Simulation summary

| Crystal | Space group | System | Functional | Lowest photon energy hν with α ≥ 10 μm⁻¹ [eV] | Power reflection coefficient at 589 nm [%] | Refractive index at a wavelength of 589 nm | Extinction coefficient at 589 nm | Refractive index at a wavelength of 193 nm | Extinction coefficient at 193 nm |
|---|---|---|---|---|---|---|---|---|---|
| In4GaB2P7 | No. 44 | +3% equibiaxial strain in (010) | PBEsol | 1.869 | 40.89 | 4.389 | 0.812 | 1.192 | 2.508 |
| stannite-type Cu2HgSnS4 | - | at 6 gigapascals | HSE06 | 2.030 | 27.66 | 3.128 | 0.503 | 2.399 | 1.719 |